Calculated properties

Al4PtCo2 (space group C2/m) / SevenNet-l3i5 (machine-learned potential) / cell volume V: 192.2 Å³ / number of atoms in the cell: 14 / volume per atom: 13.73 Å³